Simulation summary

| Formula | Space group | Case | Theory | Remark | Result |
|---|---|---|---|---|---|
| LiBaH3 | Pm-3m | at 300 K | DFT-r2SCAN | - | frequency at 50% cumulative lattice thermal conductivity 64 cm-1; frequency at 90% cumulative lattice thermal conductivity 105 cm-1 |
| CeO2(111) [Fm-3m]/CaMg2As2(0001) [P-3m1] heterojunction | - | - | r²SCAN+rVV10 with HSE06 band edges | - | band offset VBM(CeO2) − VBM(CaMg2As2) -2.86 eV; band offset CBM(CeO2) − CBM(CaMg2As2) -1.22 eV |
| V4N2AsSb | No. 187 | at the lattice parameters of Ti4N2AsSb | DFT-HSE06 | - | calculated E_gap 0.00 eV |
| Mg2ZnCd3Se4Te2 | No. 8 | - | DFT-r2SCAN | - | mean bond length at the Zn site for 4-fold coordination 2.600 angstrom; mean bond length at the Cd site for 4-fold coordination 2.728 angstrom |
| Eu2TeI2 | No. 164 | - | r²SCAN+rVV10 shifted to the HSE06 gap | - | calculated onset energy in excess of the band gap Eg 0.28 eV; E_onset (direct absorption, α = 10/μm) 2.21 eV; direct optical absorption coefficient α at λ = 589 nm 0.00 per μm; ideal PCE at 0.5 μm absorber thickness (direct transitions only) 16.5 % |
| Sr2CuO3 | No. 71 | ε_biax = +2.4% in the (001) plane | HSE12 | - | frequency of the lowest Γ-point optical mode (negative values denote imaginary frequencies) 114.5 cm-1 |
| RbAuH4 | No. 15 | - | r²SCAN shifted to the HSE06 gap | - | n(589 nm) at 8° from c 1.76; index of refraction for b-polarized light (589 nm) 1.82; refractive index at 589 nm nearly normal to the bc plane 1.86 |
| amorphous W25O75 | - | interstitial titanium, mean of the sampled sites, EF = Ev, relative to elemental Ti in the ω phase | DFT-r2SCAN | the same calculation in HSE06 failed its lab check; a learned potential made the glass | defect formation enthalpy in charge state +4 -12.59 eV; defect formation enthalpy in charge state +3 -10.40 eV |